Task: estimate the r²SCAN result for ZnCuCaSi2 in No. 119.
Answer: volume of the unit cell (Z = 2) 167.9 Å³